1. In2SnI6 (space group R3): HSE06+D3 (remark: doubtful: two programs disagree under rev-vdW-DF2) lattice parameter c 24.46 Å
2. AgGaGeSe4 (space group I-4), ε_[100] = +2.4%, uniaxial: DFT (r2SCAN) lattice parameter c 10.35 Å, density 5.218 g/cm^3, mean nearest-neighbour distance 2.428 Å, min. Ag–1NN distance 2.664 Å, longest center-to-vertex distance in the Ag coordination polyhedron 2.667 Å, average Poisson strain -0.722 %; vs experiment: unstrained AgGaGeSe4 (tetragonal, I-42d): density 5.389 g/cm³ (calculated from X-ray cell)
3. 3R graphite (C), ε_[11-20] = -1.5%, uniaxial: r2SCAN+rVV10 lattice parameter c 10.01 Å, density 2.315 g/cm^3, mean nearest-neighbour distance 1.406 Å, min. C–1NN distance 1.406 Å, longest center-to-vertex distance in the C coordination polyhedron 1.419 Å, average Poisson strain 0.043 %; vs experiment: unstrained C (graphite 3R, R-3m): a = 2.46, c = 10.03 Å; unstrained C (phase not stated): density 3.5 g/cm³ (293 K, higher of two allotrope values)
4. Cu2Se (space group C2/m): rVV10 (remark: doubtful) lattice parameter c 6.954 Å
5. stannite-type Cu2CdSiTe4, ε_[100] = -2%, uniaxial: hybrid DFT (HSE06) lattice parameter c 11.99 Å, density 5.742 g/cm^3, mean nearest-neighbour distance 2.588 Å, min. Cu–1NN distance 2.591 Å, longest center-to-vertex distance in the Cu coordination polyhedron 2.593 Å, average Poisson strain 0.757 %; vs experiment: unstrained Cu2CdSiTe4 (tetragonal, I-42m): a = 6.12, c = 11.79 Å, density 5.8811 g/cm³ (calculated from X-ray cell)